Simulation summary

Within DFT (r2SCAN), La3Pt8Ga (R3m) is found to have a states at the Fermi level of 0.61 per eV per atom.
Within r2SCAN with HSE06 band edges, the point defect Cr_Ga in β-gallium oxide (site multiplicity 4, Wyckoff letter i, coordinates 0.34, 0, 0.19) is found to have a zero phonon line (electron capture at charge +1) of 2.51 eV, a relaxation energy (electron capture at charge +1) of 0.83 eV, a mean phonon energy (electron capture at charge +1) of 81 meV, a lower bound on the Huang Rhys factor (electron capture at charge +1) of 10.1, a classical barrier to nonradiative capture (electron capture at charge +1) of 0.86 eV and an emission peak if radiative (electron capture at charge +1) of 1.68 eV.
Within DFT (PBEsol), rhombohedral BaCoNi₃O₈ (R3̄m, rhombohedral) (with the lattice vectors of CaCoNi₃O₈) is found to have a net moment of 0.1 μB/atom.
the tetragonal CaPdF₄(100) surface (I4/mcm, tetragonal) (outermost layer 2 F, subsurface CaPd, from the bulk band edges) was studied in hybrid DFT (HSE06), where its surface electron affinity equals 4.7 eV.